Sn<sub>3</sub>Co<sub>2</sub>Te<sub>3</sub> (R-3) / r²SCAN / VB1–VB2 splitting: 0.38 eV